Formula  Space group  Case  Theory  Remark  Result
AlNi2Pd  P4/mmm, #123  under uniaxial strain of -0.5% in the [001] direction  PET-OMat-S (machine-learned potential)  without LO-TO splitting  highest zone-center phonon frequency 302 cm-1
Ba2Ag(BO3)2  C2/m  -  r2SCAN  -  gap slope with pressure 16.2 meV/GPa; calculated gap slope with log volume -0.95 eV; calculated least direct gap slope with log volume -0.75 eV; log moment slope with log volume -0.52; hydrostatic bulk modulus 58.3 GPa
Li2KRbSe2  P4mm, #99  -  r2SCAN  -  volume 25.6 Å³/atom
Cs3Tb2DyS6  C2/m  -  r2SCAN+rVV10  4f levels left out  energy above hull 3 meV/atom; density 5.16 g/cm³
Pt5Ge  C2/m, #12  O at an interstitial site  r2SCAN  -  binding energy of one added O atom -0.77 eV; volume that one added O atom takes up 11.7 Å³; change of the cell's net moment with one O atom added 0.00 μB
In2Ti6CO  Fm-3m, #225  -  r2SCAN  -  log moment slope with log volume 3.66
α-ZnP2O6  -  for T = 600 K  r2SCAN  -  median speed (heat carriers along the best direction) 2.8 km/s; median lifetime (heat carriers along the best direction) 0.49 ps
SnSb2Te4  Cmcm, #63  -  r2SCAN+rVV10  -  mean Bader basin volume (Sn) 28.1 Å³; mean Bader basin volume (Sb) 25.1 Å³; mean Bader basin volume (Te) 38.0 Å³
Pd2PtAu  R3m  -  r2SCAN  -  permittivity at 633 nm (ε1) -13; permittivity at 633 nm (ε2) 21
Ti10O13N3  Cm  -  r2SCAN  -  net magnetic moment 0.00 μB/atom
Al2GeSe  I-42d, #122  electrons as charge carriers  HSE06 + SOC  -  highest power factor over relaxation time (300 K) 6.8 ×10¹⁰ W/(m K² s); highest power factor over relaxation time (600 K) 21 ×10¹⁰ W/(m K² s); highest power factor over relaxation time (900 K) 47 ×10¹⁰ W/(m K² s)
V2Pd3S8  P-3m1, #164  -  HSE06  -  calculated least direct gap 2.25 eV; calculated band gap with spin-orbit coupling 1.71 eV
Ni21U2B6  Fm-3m, #225  -  r2SCAN  -  shear modulus 73 GPa
GeZr3O8  I-42m, #121  -  HSE06  -  calculated smallest direct gap 5.924 eV
rhombohedral Y2C(10-14)/tetragonal Pd4Se(001) junction  -  -  r2SCAN+rVV10  -  work of separation 3.78 J/m²; shortest distance across 2.10 Å; contact potential -1.90 eV
CdInPuCl6  P-31c  -  r2SCAN+rVV10  -  energy above hull 67 meV/atom; cohesive energy 3.48 eV/atom; density 4.11 g/cm³; formation energy with spin-orbit coupling -1.741 eV/atom